DFT results

Compound; Space group; System; Theory; Remark; Result
magnesium orthogermanate; Pnma, no. 62; O monovacancy, Wyckoff position 8d at (0.16, 0.52, 0.27); DD-RSH-CAM; further charges may be stable; "transition level (2+/0) above Ev 4.16 eV; transition level (2+/0) below Ec 3.46 eV"
BaZn2P2O8; P21/c, no. 14; Li on the Zn site, 4e (0.43, 0.07, 0.71); DFT-HSE06; further charges may be stable; "acceptor level (0/-) above Ev 1.03 eV; acceptor level (0/-) below Ec 5.09 eV"
double perovskite ScBa2SbO6; -; F on the O site; r2SCAN with HSE06 band edges; -; "transition level (+/-) above Ev 3.96 eV; transition level (+/-) below Ec 1.38 eV"
monoclinic HfO2; P21/c; N on O's site next to interstitial F; DFT-HSE06; "N_O–F_i(+4) can rearrange into a lower defect; the host may rearrange around N_O–F_i(+4); N_O–F_i(+3) can rearrange into a lower defect; the host may rearrange around N_O–F_i(+3); N_O–F_i can rearrange into a lower defect"; "transition level (4+/3+) above Ev 1.00 eV; transition level (4+/3+) below Ec 4.68 eV"
Janus SnSeS; P3m1, no. 156; Ni on the Sn site; r2SCAN+rVV10 with HSE06 band edges; -; "transition level (2+/0) above Ev 0.19 eV; transition level (2+/0) below Ec 1.44 eV; acceptor level (0/-) above Ev 1.26 eV; acceptor level (0/-) below Ec 0.36 eV"
beta-molybdenum disilicide; -; Ga on the Si site; DD-RSH-CAM; -; "acceptor level (0/-) above Ev 0.00 eV; acceptor level (0/-) below Ec 0.37 eV"
Zr3La4O12; P1, no. 1; La monovacancy, 1a site at (0.1, 0.27, 0.57); DFT-HSE06; further charges may be stable; "acceptor level (0/-) above Ev 1.72 eV; acceptor level (0/-) below Ec 3.76 eV; transition level (-/3-) above Ev 2.04 eV; transition level (-/3-) below Ec 3.43 eV"
CaSiB2O6; R-3, no. 148; H at an interstitial site; DFT-HSE06; -; "transition level (+/-) above Ev 4.36 eV; transition level (+/-) below Ec 3.49 eV"